First-principles data

r²SCAN+U+rVV10 shifted to the HSE06 gap gives CsCuNiCl6 (C2) a theoretical offset of the absorption onset above the band gap of 0.14 eV, an E_onset (direct absorption, α = 10/μm) of 1.27 eV and an ideal PCE at 0.5 μm absorber thickness (direct transitions only) of 27.1 %.